According to r²SCAN, Ba₈Pd₂PtIn [P2/m, no. 10] has an electrons per atom (filled shells, In 5s) of 1.8, a band centre from the Fermi level (filled shells, In 5s) of -5.11 eV, an electrons per atom (filled shells, In 5p) of 3.2 and a band centre from the Fermi level (filled shells, In 5p) of -0.81 eV.
According to r²SCAN, EuZnIO6 [P312] has an electrons per atom (filled shells, I 5p) of 1.4, a band centre from the valence band top (filled shells, I 5p) of -6.46 eV, an electrons per atom (filled shells, O 2p) of 5.0 and a band centre from the valence band top (filled shells, O 2p) of -2.69 eV.
At the r²SCAN level, RbInH₄ [I4₁/a, no. 88] shows an electrons per atom (filled shells, Rb 4p) of 6.0, a band centre from the valence band top (filled shells, Rb 4p) of -9.51 eV, an electrons per atom (filled shells, In 5s) of 0.9, a band centre from the valence band top (filled shells, In 5s) of -4.75 eV, an electrons per atom (filled shells, In 5p) of 2.0 and a band centre from the valence band top (filled shells, In 5p) of -0.92 eV.
At the r2SCAN+rVV10 level, C₁₃H₄F₅N [P1̄, no. 2] shows an electrons per atom (filled shells, F 2p) of 5.2 and a band centre from the valence band top (filled shells, F 2p) of -6.62 eV.